{"formula": "tetragonal Al1 Co1 La2 Mg1", "sg": "#123", "xc": "r²SCAN", "remark": "metallic, and in good metals electrons carry most of the heat", "bulk over shear modulus": 2.23, "longitudinal sound speed [km/s]": 4.10, "transverse sound speed [km/s]": 2.17, "mean sound speed [km/s]": 2.43, "Debye temperature [K]": 242, "minimum lattice thermal conductivity [W/(m K)]": 0.53}
{"formula": "CsMg4Mn6O15", "sg": "Im-3m", "xc": "r²SCAN+U", "remark": "metallic, and in good metals electrons carry most of the heat", "bulk over shear modulus": 1.57, "longitudinal sound speed [km/s]": 7.21, "transverse sound speed [km/s]": 4.24, "mean sound speed [km/s]": 4.70, "Debye temperature [K]": 627, "minimum lattice thermal conductivity [W/(m K)]": 1.8}
{"formula": "Ba3SrLa2Te6", "sg": "C2/m", "xc": "r²SCAN+rVV10", "remark": "metallic, and in good metals electrons carry most of the heat", "bulk over shear modulus": 1.82, "longitudinal sound speed [km/s]": 3.59, "transverse sound speed [km/s]": 2.03, "mean sound speed [km/s]": 2.25, "Debye temperature [K]": 199, "minimum lattice thermal conductivity [W/(m K)]": 0.37}
{"formula": "orthorhombic Ca1 La1 Ni1 Zn1", "sg": "#38", "xc": "r²SCAN", "remark": "metallic, and in good metals electrons carry most of the heat", "bulk over shear modulus": 2.49, "longitudinal sound speed [km/s]": 3.58, "transverse sound speed [km/s]": 1.83, "mean sound speed [km/s]": 2.05, "Debye temperature [K]": 211, "minimum lattice thermal conductivity [W/(m K)]": 0.48}
{"formula": "monoclinic F4 V1", "sg": "#14", "xc": "r²SCAN+U+rVV10", "bulk over shear modulus": 1.21, "longitudinal sound speed [km/s]": 4.18, "transverse sound speed [km/s]": 2.62, "mean sound speed [km/s]": 2.89, "Debye temperature [K]": 375, "minimum lattice thermal conductivity [W/(m K)]": 1.0}
{"formula": "cubic Ag1 In1 Pd1 Zn1", "sg": "#216", "xc": "r²SCAN", "remark": "metallic, and in good metals electrons carry most of the heat", "bulk over shear modulus": 5.59, "longitudinal sound speed [km/s]": 3.87, "transverse sound speed [km/s]": 1.47, "mean sound speed [km/s]": 1.67, "Debye temperature [K]": 195, "minimum lattice thermal conductivity [W/(m K)]": 0.58}
{"formula": "hexagonal Ge3 Pr2 Zn6", "sg": "#189", "xc": "r²SCAN", "remark": "metallic, and in good metals electrons carry most of the heat", "bulk over shear modulus": 1.47, "longitudinal sound speed [km/s]": 4.75, "transverse sound speed [km/s]": 2.84, "mean sound speed [km/s]": 3.14, "Debye temperature [K]": 352, "minimum lattice thermal conductivity [W/(m K)]": 0.82}
{"formula": "monoclinic Al1 Mo2 V2", "sg": "#12", "xc": "r²SCAN", "remark": "metallic, and in good metals electrons carry most of the heat", "bulk over shear modulus": 2.54, "longitudinal sound speed [km/s]": 6.32, "transverse sound speed [km/s]": 3.21, "mean sound speed [km/s]": 3.60, "Debye temperature [K]": 439, "minimum lattice thermal conductivity [W/(m K)]": 1.2}